ordered Ba0.25Sr0.75PdTe in C2 | HSE | mean nearest-neighbour (NN) distance of barium for a coordination number of 12 3.507 Å | mean nearest-neighbour (NN) distance of strontium for a coordination number of 12 3.492 Å